Calculated properties

r²SCAN+rVV10 run on rhombohedral Bi2ZrCa (R-3m, #166) finished: quadrupole coupling size (Zr) = 11.6 MHz, highest NQR line (Zr) = 3.48 MHz, field gradient Vzz (Bi) = -7.82 ×10²¹ V/m², field gradient's asymmetry (Bi) = 0.00, quadrupole coupling size (Bi) = 79.8 MHz, highest NQR line (Bi) = 13.3 MHz
r2SCAN meta-GGA run on orthorhombic Al2Cu3Lu (Cmmm, #65) finished: quadrupole coupling size (Al) = 3.10 MHz, highest NQR line (Al) = 0.927 MHz
r2SCAN meta-GGA run on tetragonal ZrAsSe (P4/nmm, #129) finished: quadrupole coupling size (As) = 131 MHz, highest NQR line (As) = 65.6 MHz, field gradient Vzz (Se) = -4.72 ×10²¹ V/m², field gradient's asymmetry (Se) = 0.00
r2SCAN meta-GGA run on Zr4NiGe (I422) finished: quadrupole coupling size (Ni) = 7.17 MHz, highest NQR line (Ni) = 3.58 MHz, field gradient Vzz (Ge) = 9.50 ×10²¹ V/m², field gradient's asymmetry (Ge) = 0.00, quadrupole coupling size (Ge) = 45.0 MHz, highest NQR line (Ge) = 7.50 MHz
r²SCAN+U run on triclinic Li2VF5·H2O (P-1, #2) finished: quadrupole coupling size (O) = 7.64 MHz, highest NQR line (O) = 2.10 MHz
r2SCAN meta-GGA run on FeGa2Se2S2 (C2) finished: quadrupole coupling size (S) = 16.3 MHz, highest NQR line (S) = 8.69 MHz
r2SCAN meta-GGA run on rhombohedral GaPd6Ba2As (R-3m, #166) finished: quadrupole coupling size (Ga) = 65.4 MHz, highest NQR line (Ga) = 32.7 MHz, field gradient Vzz (As) = 3.06 ×10²¹ V/m², field gradient's asymmetry (As) = 0.00, quadrupole coupling size (As) = 23.0 MHz, highest NQR line (As) = 11.5 MHz
r2SCAN meta-GGA run on tetragonal AuNb4Ta4 (I4/mmm, #139) finished: quadrupole coupling size (Nb) = 51.6 MHz, highest NQR line (Nb) = 8.54 MHz
r2SCAN meta-GGA run on Sc2Ir5AlSi2 (P4/mbm) finished: quadrupole coupling size (Al) = 0.898 MHz, highest NQR line (Al) = 0.269 MHz, field gradient Vzz (Si) = -1.66 ×10²¹ V/m²
r2SCAN meta-GGA run on hexagonal PbRbIO6 (P6_322, #182) finished: quadrupole coupling size (O) = 8.56 MHz, highest NQR line (O) = 2.39 MHz
r²SCAN+rVV10 run on RbNbSe3 (Cmc21) finished: quadrupole coupling size (Nb) = 53.7 MHz, highest NQR line (Nb) = 8.92 MHz
r2SCAN meta-GGA run on tetragonal ReK4O5 (I4, #79) finished: quadrupole coupling size (Re) = 3316 MHz, highest NQR line (Re) = 995 MHz